- rhombohedral Sr6YRh(BO3)6 [R-3, #148], at 300 K: DFT (r2SCAN) frequency at which the normalised accumulated lattice thermal conductivity reaches 50% 53 cm^-1, frequency at which the normalised accumulated lattice thermal conductivity reaches 90% 140 cm^-1
- α-GaPO4 [P3121], at 600 K: DFT (r2SCAN) frequency at which the normalised accumulated lattice thermal conductivity reaches 90% 130 cm^-1
- monoclinic AgGeSiP3 [Cm, #8], at 600 K: DFT (r2SCAN) frequency at which the normalised accumulated lattice thermal conductivity reaches 50% 39 cm^-1, frequency at which the normalised accumulated lattice thermal conductivity reaches 90% 144 cm^-1
- half-Heusler ZrNiGe [F-43m], at 600 K: DFT (r2SCAN) frequency at which the normalised accumulated lattice thermal conductivity reaches 50% 116 cm^-1, frequency at which the normalised accumulated lattice thermal conductivity reaches 90% 200 cm^-1